Computed values

formula, space group, functional, result
Mo2Ge, "P-3m1, trigonal", LDA, unit cell volume 44.63 Å³; number of atoms in the cell 3
zirconium titanate, "I-4m2, tetragonal", PET-OMat-S (machine-learned potential), volume of the unit cell 157.7 Å³; number of atoms in the cell 12; volume per atom 13.14 Å³
YScP2, "R-3m, rhombohedral", r2SCAN, unit cell volume (hexagonal axes) 250.2 Å³; number of formula units Z 3; volume per atom 20.85 Å³
Dy4B4O11F2, "C2/c, monoclinic", r2SCAN, volume of the conventional unit cell (Z = 4) 830.8 Å³
Cs2Al2Si3O10, Fdd2, r2SCAN, volume of the conventional unit cell (136 atoms) 2234 Å³
Tl2Pu2Br7, "Cmmm, orthorhombic", r2SCAN+rVV10, conventional cell volume 752.4 Å³; number of atoms in the cell 22
lithium antimonide, "Pm-3n, cubic", MACE-MPA-0 (machine-learned potential), unit cell volume 143.3 Å³; number of atoms in the cell 8
La2PbHfO6, "R-3, rhombohedral", PBE, "volume of the unit cell (hexagonal axes, 30 atoms) 496.8 Å³; volume per atom 16.56 Å³"
Al3GaP2As2, "Fmm2, orthorhombic", LDA, volume of the conventional unit cell 674.6 Å³; number of atoms in the cell 32
LuGa3, Pm-3m, PET-OMAD-S (machine-learned potential), cell volume V (4 atoms) 71.31 Å³; volume per atom 17.83 Å³
Pb2CGe, "R3m, rhombohedral", r2SCAN, "unit cell volume (hexagonal axes, Z = 3) 302.5 Å³"
trimanganese tetroxide, "Cmcm, orthorhombic", r2SCAN+U, unit cell volume (Z = 4) 281.7 Å³